First-principles data

Ca₃AuI₅ in P3̄m1 was studied in r2SCAN+rVV10, where its volume of the conventional unit cell equals 676.1 Å³ and its number of atoms in the cell equals 18.
LiCuFe₂O₄ in Pm was studied in r2SCAN+U, where its volume of the conventional unit cell (8 atoms) equals 90.56 Å³.
Within r2SCAN+rVV10, NdTiTe3 in Pnma is found to have a volume of the conventional unit cell of 1154 Å³ and a number of atoms in the cell of 40.
Within DFT (r2SCAN), Ti₄Mn₂Rh₄Au₂Al₃Ga in Fmm2 is found to have a volume of the conventional unit cell of 906.5 Å³ and a number of formula units Z of 4.
Within SCAN+rVV10, LaFBr₂ in R3m is found to have a volume of the conventional unit cell (hexagonal axes) of 320.5 Å³, a number of atoms in the cell of 12 and a volume per atom of 26.71 Å³.
PtCu in C2 was studied in WC, where its volume of the conventional unit cell equals 215.3 Å³ and its number of atoms in the cell equals 16.
Within DFT (r2SCAN), Ti₂GaAl₃ in Cmmm is found to have a volume of the conventional unit cell of 187.1 Å³ and a number of formula units Z of 2.
Within DFT (r2SCAN), V₂W₃Sn in Cmmm is found to have a volume of the conventional unit cell (Z = 2) of 188.0 Å³ and a volume per atom of 15.67 Å³.